First-principles data

Q: What does PBEsol give for KRbGa2F6 in P1?
A: The calculated band gap is 4.79 eV.

Q: What does r²SCAN give for Zr3W2 in I4/mmm?
A: The density of states within about 0.2 eV of the Fermi level is 1.398 states/eV per atom.

Task: estimate the r2SCAN+rVV10 result for Ag2HgGeTeS3 in Cm (remark: may be too low, without LO-TO splitting).
Answer: highest phonon frequency 384 cm-1

Q: What does r²SCAN give for Zr5CuSn3 in P63/mcm (remark: metallic, and in good metals electrons carry most of the heat)?
A: The bulk over shear modulus is 1.67, the longitudinal sound speed is 5.26 km/s, the transverse sound speed is 3.03 km/s, the mean sound speed is 3.37 km/s, the Debye temperature is 363 K and the minimum lattice thermal conductivity is 0.82 W/(m K).

Task: estimate the DD-RSH-CAM result for an O vacancy in AgInW2O8 in P2/c (Wyckoff site 4g, x = 0.15, y = 0.13, z = 0.62).
Answer: transition level above valence band (+2/+1) 2.39 eV and transition level below conduction band (+2/+1) 2.32 eV

Task: estimate the HSE06 result for substitutional Cl on the F site (site 1 of 3) in NiBF5 in C2/c (1/20 substitution) (remark: not the ground state; doubtful: it includes the strain energy of another functional's geometry).
Answer: substitution energy 2.15 eV

Task: estimate the r2SCAN+rVV10 result for hexagonal CdSe(10-10) grown on orthorhombic Al2TiO5(011).
Answer: work of separation 0.30 J/m², shortest distance across 2.47 Å and interface dipole 0.42 eV

Q: What does HSE06 give for MgMnF4 in C2/c?
A: The calculated least direct gap is 5.65 eV.

Q: What does r²SCAN give for Ca2Pt3InSi4 in P-4m2?
A: The mean Bader charge (Ca) is 1.42 e, the mean Bader charge (Pt) is -1.84 e, the mean Bader charge (In) is 0.39 e and the mean Bader charge (Si) is 0.57 e.

Task: estimate the r²SCAN result for Fe2Pd7Pt2 in P-1.
Answer: net moment 0.89 μB/atom

Task: estimate the r²SCAN result for the (001) face of Hf2Cd in I4/mmm (Cd-terminated, with Hf beneath).
Answer: work function 3.52 eV

Task: estimate the r²SCAN result for half-Heusler ScAuSn in F-43m.
Answer: calculated band gap 0.23 eV

Q: What does r2SCAN+rVV10 give for BaSrBi in F-43m?
A: The states at Fermi level with spin-orbit coupling is 0.55 per eV per atom.

Q: What does PBEsol give for ZrTiPt2Si2 in P-4m2?
A: The bulk modulus is 173 GPa.

Task: estimate the r²SCAN result for Sr2IrPtZn6 in Fm-3m.
Answer: states at the Fermi level per eV per atom of its element (Sr 4d) 0.35, states at the Fermi level per eV per atom of its element (Ir 5d) 0.11, states at the Fermi level per eV per atom of its element (Pt 5d) 0.082 and states at the Fermi level per eV per atom of its element (Zn 3d) 0.004

Q: What does PBEsol give for Ba2AgAuO4 in C2/m?
A: The lowest optical phonon at the zone centre (negative if imaginary) is 42.29 cm⁻¹.

Task: estimate the r²SCAN result for KPuO2(NO3)3 in C2/c.
Answer: site moments (Pu) 1.62 μB

Task: estimate the HSE06 result for interstitial Ag in glassy Ga40O60 (remark: this method missed its lab check; a learned potential made the glass; often inside a band).
Answer: standard deviation over sites of the vertical level above valence band (charge +1 to +2) 0.06 eV

Q: What does HSE06 give for Ti2W in I4/mmm (remark: doubtful: it includes the strain energy of another functional's geometry)?
A: The energy of formation is 0.11 eV/atom.

Task: estimate the r2SCAN+rVV10 result for glassy Te39Ge38As23 (remark: a learned potential made the glass; this method failed its lab check; its conductivities tend to be low).
Answer: Allen-Feldman thermal conductivity (600 K) 0.165 W/(m K)

Task: estimate the r2SCAN+rVV10 with HSE06 band edges result for a trigonal Si3N4(10-10)/zinc-blende BN(110) junction.
Answer: valence offset (film less substrate) 0.35 eV and conduction offset (film less substrate) 0.70 eV

Q: What does r2SCAN+U give for Li5FeO4 in Pbca?
A: The electron density of states mass is 40 m_e, the effective density of conduction states at 300 K is 6.3e+21 per cm³, the distance to the next conduction band of its spin is 0.00 eV, the hole mass is 6.8 m_e, the hole density of states mass is 6.2 m_e and the effective density of valence states at 300 K is 3.8e+20 per cm³.

Task: estimate the LDA result for Mg2SnO4 in C2/m (-0.75% uniaxial strain along [100]).
Answer: calculated smallest direct gap 2.705 eV

Task: estimate the r2SCAN+U result for FePO4·H2O in C2/c.
Answer: net moment 0.00 μB/atom

Task: estimate the r²SCAN result for a neutral Sb vacancy in Ba7BiSb2O2 in I4/mmm (24-atom host supercell) (remark: doubtful).
Answer: density of states within about 0.4 eV of the Fermi level 0.557 states/eV per atom

Task: estimate the r2SCANh result for NaBi2NbSe6 in C2/m (remark: doubtful).
Answer: calculated smallest direct gap 0.734 eV

Task: estimate the r²SCAN result for Cu3ZnS3Cl in R3m.
Answer: calculated band gap 0.00 eV

Task: estimate the r²SCAN result for Er2Si2O7 in C2/m.
Answer: field gradient Vzz (Si) 2.10 ×10²¹ V/m² and field gradient's asymmetry (Si) 0.36

Q: What does r²SCAN give for Cu2AlF6 in Pnnm?
A: The mean electron mass is 22.00 m_e.

Task: estimate the HSE06 with spin–orbit coupling result for electrons in BaCa2PdO5 in Immm.
Answer: highest power factor over relaxation time (300 K) 28 ×10¹⁰ W/(m K² s), highest power factor over relaxation time (600 K) 61 ×10¹⁰ W/(m K² s) and highest power factor over relaxation time (900 K) 86 ×10¹⁰ W/(m K² s)

Task: estimate the r2SCAN+U+rVV10 result for MnGa2I2Br6 in C2/m.
Answer: largest spin moment within a sphere 4.55 μB

Q: What does HSE06 give for C10H10Cl6OZr in P-1?
A: The calculated band gap is 3.68 eV.